DFT results

Compound & Method & Remark & Result \\
\hline
P63/mmc WSe2(0001) on F-43m BAs(111)B & r2SCAN+rVV10 with HSE06 band edges & - & E$_v$(WSe$_2$) - E$_v$(BAs) -0.359 eV; E$_c$(WSe$_2$) - E$_c$(BAs) -0.698 eV \\
P2/c InTaO$_4$(010)/Pca2$_1$ ZrO$_2$(100) heterojunction & r2SCAN+rVV10 with HSE06 band edges & - & E$_v$(InTaO$_4$) - E$_v$(ZrO$_2$) -0.28 eV; E$_c$(InTaO$_4$) - E$_c$(ZrO$_2$) -0.42 eV \\
Fm$\bar{3}$m CaSe(100)/P$\bar{4}$m2 Si$_3$Ge(210) [diamond structure (310)] heterojunction & r2SCAN+rVV10 with HSE06 band edges & - & E$_v$(CaSe) - E$_v$(Si$_3$Ge) -1.09 eV; E$_c$(CaSe) - E$_c$(Si$_3$Ge) 0.93 eV \\
P$\bar{3}$m1 Ba$_3$MgNb$_2$O$_9$(11$\bar{2}$0)/P2$_1$/c Ba$_3$As$_{14}$(010) heterojunction & r2SCAN+rVV10 with HSE06 band edges & - & E$_v$(Ba$_3$MgNb$_2$O$_9$) - E$_v$(Ba$_3$As$_{14}$) -2.12 eV; E$_c$(Ba$_3$MgNb$_2$O$_9$) - E$_c$(Ba$_3$As$_{14}$) 0.38 eV \\
P$\bar{4}$m2 Ga$_2$AsP(112) [zincblende (110)]/F$\bar{4}$3m SiGe(110) heterojunction, coincidence cell 2 & r2SCAN+rVV10 with HSE06 band edges & not checked against measurements & E$_v$(Ga$_2$AsP) - E$_v$(SiGe) -0.49 eV; E$_c$(Ga$_2$AsP) - E$_c$(SiGe) 0.26 eV \\
Pnma SrCaGe(001)/R$\bar{3}$m RbTbSe$_2$(11$\bar{2}$0) heterojunction & r2SCAN+rVV10 with HSE06 band edges & 4f levels left out & E$_v$(SrCaGe) - E$_v$(RbTbSe$_2$) 2.27 eV; E$_c$(SrCaGe) - E$_c$(RbTbSe$_2$) 0.59 eV \\
F$\bar{4}$3m BP(110)/P4$_2$/mnm MgTa$_2$O$_6$(100) heterojunction & r2SCAN+rVV10 with HSE06 band edges & - & E$_v$(BP) - E$_v$(MgTa$_2$O$_6$) 3.79 eV; E$_c$(BP) - E$_c$(MgTa$_2$O$_6$) 1.29 eV \\
F$\bar{4}$3m BeTe(110)/Pnma La$_2$TiO$_5$(001) heterojunction & r2SCAN+rVV10 with HSE06 band edges & - & E$_v$(BeTe) - E$_v$(La$_2$TiO$_5$) 3.21 eV; E$_c$(BeTe) - E$_c$(La$_2$TiO$_5$) 0.498 eV \\
R3m InSe(0001) on Cmcm KCuO2(010) & r2SCAN+rVV10 with HSE06 band edges & - & E$_v$(InSe) - E$_v$(KCuO$_2$) -0.25 eV; E$_c$(InSe) - E$_c$(KCuO$_2$) -2.07 eV \\
P$\bar{3}$1m PbSb$_2$O$_6$(10$\bar{1}$1)/Cmcm NaAlF$_4$(010) heterojunction, coincidence cell 2 & r2SCAN+rVV10 with HSE06 band edges & - & E$_v$(PbSb$_2$O$_6$) - E$_v$(NaAlF$_4$) 3.56 eV; E$_c$(PbSb$_2$O$_6$) - E$_c$(NaAlF$_4$) -2.52 eV \\
R$\bar{3}$c Al$_2$O$_3$(0001)/C2/c Y$_2$SiO$_5$(11$\bar{1}$) heterojunction & r2SCAN+rVV10 with HSE06 band edges & - & E$_v$(Al$_2$O$_3$) - E$_v$(Y$_2$SiO$_5$) -0.0803 eV; E$_c$(Al$_2$O$_3$) - E$_c$(Y$_2$SiO$_5$) 1.56 eV \\
F-43m ZnTe(110) on Pnma GeS(100) & r2SCAN+rVV10 with HSE06 band edges & - & E$_v$(ZnTe) - E$_v$(GeS) -0.273 eV; E$_c$(ZnTe) - E$_c$(GeS) 0.0719 eV \\
Fm$\bar{3}$m KI(100)/Fm$\bar{3}$m KCl(100) heterojunction & r2SCAN+rVV10 with HSE06 band edges & - & E$_v$(KI) - E$_v$(KCl) 1.34 eV; E$_c$(KI) - E$_c$(KCl) -0.545 eV \\
R$\bar{3}$m CuCrO$_2$(01$\bar{1}$2)/I$\bar{4}$2d CuGaSe$_2$(101) heterojunction & r2SCAN+rVV10 with HSE06 band edges & - & E$_v$(CuCrO$_2$) - E$_v$(CuGaSe$_2$) -0.890 eV; E$_c$(CuCrO$_2$) - E$_c$(CuGaSe$_2$) 1.01 eV \\
P6$_3$/mmc WSe$_2$(0001)/P312 SrGeTeO$_6$(0001) heterojunction & r2SCAN+rVV10 with HSE06 band edges & - & E$_v$(WSe$_2$) - E$_v$(SrGeTeO$_6$) 0.82 eV; E$_c$(WSe$_2$) - E$_c$(SrGeTeO$_6$) -3.01 eV \\
Ibam SiS$_2$(110)/I4/mmm Bi$_2$O$_2$Se(103) heterojunction & r2SCAN+rVV10 with HSE06 band edges & - & E$_v$(SiS$_2$) - E$_v$(Bi$_2$O$_2$Se) -1.56 eV; E$_c$(SiS$_2$) - E$_c$(Bi$_2$O$_2$Se) 1.37 eV \\
Fm$\bar{3}$m KCl(100)/I$\bar{4}$2d ZnSnSb$_2$(100) heterojunction & r2SCAN+rVV10 with HSE06 band edges & - & E$_v$(KCl) - E$_v$(ZnSnSb$_2$) -2.85 eV; E$_c$(KCl) - E$_c$(ZnSnSb$_2$) 3.38 eV \\
I4/mmm Bi2O2Se(112) on F-43m BN(110) & r2SCAN+rVV10 with HSE06 band edges & - & E$_v$(Bi$_2$O$_2$Se) - E$_v$(BN) 2.74 eV \\
Pn$\bar{3}$m SiC$_2$N$_4$(100)/Fm$\bar{3}$m MgO(100) heterojunction & r2SCAN+rVV10 with HSE06 band edges & - & E$_v$(SiC$_2$N$_4$) - E$_v$(MgO) 0.81 eV; E$_c$(SiC$_2$N$_4$) - E$_c$(MgO) -0.32 eV \\
P$\bar{3}$m1 MgBr$_2$(0001)/P4$_2$/mnm SnO$_2$(100) heterojunction & r2SCAN+rVV10 with HSE06 band edges & - & E$_v$(MgBr$_2$) - E$_v$(SnO$_2$) 1.17 eV; E$_c$(MgBr$_2$) - E$_c$(SnO$_2$) 3.78 eV \\
I4/mmm Ba$_2$ZrO$_4$(110)/P2$_1$/c Bi$_2$O$_3$(010) heterojunction & r2SCAN+rVV10 with HSE06 band edges & - & E$_v$(Ba$_2$ZrO$_4$) - E$_v$(Bi$_2$O$_3$) 0.31 eV \\
Fm$\bar{3}$m ZrO$_2$(111)/P6$_3$/mmc MoTe$_2$(0001) heterojunction, coincidence cell 2 & r2SCAN+rVV10 with HSE06 band edges & - & E$_v$(ZrO$_2$) - E$_v$(MoTe$_2$) -2.87 eV; E$_c$(ZrO$_2$) - E$_c$(MoTe$_2$) 0.918 eV \\
Immm CsO(011)/Fm$\bar{3}$m LiCl(100) heterojunction & r2SCAN+rVV10 with HSE06 band edges & - & E$_v$(CsO) - E$_v$(LiCl) 5.54 eV; E$_c$(CsO) - E$_c$(LiCl) 0.874 eV \\
I$\bar{4}$2d CdSnAs$_2$(110)/I$\bar{4}$2d ZnSnAs$_2$(110) heterojunction & r2SCAN+rVV10 with dielectric-dependent hybrid r2SCAN band edges & not checked against measurements & E$_v$(CdSnAs$_2$) - E$_v$(ZnSnAs$_2$) 0.01 eV; E$_c$(CdSnAs$_2$) - E$_c$(ZnSnAs$_2$) -0.43 eV \\
Fm$\bar{3}$m SrO(100)/Cmcm MgTi$_2$O$_5$(110) heterojunction & r2SCAN+rVV10 with HSE06 band edges & - & E$_v$(SrO) - E$_v$(MgTi$_2$O$_5$) 0.637 eV; E$_c$(SrO) - E$_c$(MgTi$_2$O$_5$) 0.961 eV \\
R$\bar{3}$m TlErS$_2$(0001)/R$\bar{3}$m KErS$_2$(0001) heterojunction & r2SCAN+rVV10 with HSE06 band edges & 4f levels left out & E$_v$(TlErS$_2$) - E$_v$(KErS$_2$) 1.17 eV; E$_c$(TlErS$_2$) - E$_c$(KErS$_2$) -0.219 eV \\
P$\bar{4}$m2 AlInAs$_2$(112) [zincblende (110)]/F$\bar{4}$3m InSb(110) heterojunction & r2SCAN+rVV10 with HSE06 band edges & - & E$_v$(AlInAs$_2$) - E$_v$(InSb) -0.398 eV \\
P$\bar{4}$3m Cu$_3$TaSe$_4$(110)/P$\bar{4}$2$_1$m AgYTe$_2$(100) heterojunction & r2SCAN+rVV10 with HSE06 band edges & - & E$_v$(Cu$_3$TaSe$_4$) - E$_v$(AgYTe$_2$) -0.02 eV; E$_c$(Cu$_3$TaSe$_4$) - E$_c$(AgYTe$_2$) 0.94 eV \\
P6$_3$/mmc MoSe$_2$(0001)/Cm AlGa$_3$N$_4$(010) [wurtzite (11-20)] heterojunction & r2SCAN+rVV10 with HSE06 band edges & - & E$_v$(MoSe$_2$) - E$_v$(AlGa$_3$N$_4$) 0.97 eV; E$_c$(MoSe$_2$) - E$_c$(AlGa$_3$N$_4$) -1.36 eV \\
F-43m BeS(111)B on P21/m V2O5(001) & r2SCAN+rVV10 with HSE06 band edges & - & E$_v$(BeS) - E$_v$(V$_2$O$_5$) 1.75 eV; E$_c$(BeS) - E$_c$(V$_2$O$_5$) 3.00 eV \\
R-3m RbLuS2(0001) on Cmc21 Cs2Se3(110) & r2SCAN+rVV10 with HSE06 band edges & - & E$_v$(RbLuS$_2$) - E$_v$(Cs$_2$Se$_3$) 0.34 eV; E$_c$(RbLuS$_2$) - E$_c$(Cs$_2$Se$_3$) 1.93 eV \\
P6$_3$mc BeO(11$\bar{2}$0)/P6$_3$mc CdSe(10$\bar{1}$0) heterojunction & r2SCAN+rVV10 with HSE06 band edges & - & E$_v$(BeO) - E$_v$(CdSe) -2.71 eV; E$_c$(BeO) - E$_c$(CdSe) 5.43 eV \\